Calculated properties

With HSE, we obtain for BiInF4 [I41/amd] a computed E_g (direct) of 3.06 eV, a computed band gap in the presence of spin-orbit coupling of 2.27 eV and a computed min. direct gap (incl. SOC) of 2.45 eV.